Crystal & Symmetry & Method & Result \\
\hline
Ga$_{2}$GeO$_{4}$ & Ama2 & r2SCAN meta-GGA & isochoric heat capacity (50 K) 26.6 J/(mol K); isochoric heat capacity (100 K) 62.3 J/(mol K); isochoric heat capacity (200 K) 107.8 J/(mol K); isochoric heat capacity (298 K) 133.0 J/(mol K); isochoric heat capacity (600 K) 161.0 J/(mol K); isochoric heat capacity (1000 K) 169.4 J/(mol K) \\
Ta2Co5AlB2 & P4/mbm & r2SCAN meta-GGA & energy above hull 23 meV/atom; cohesive energy 6.01 eV/atom; states at Fermi level 0.50 per eV per atom; unenhanced Sommerfeld coefficient 11.7 mJ/(mol K²); density 10.76 g/cm³; formation energy with spin-orbit coupling -0.454 eV/atom \\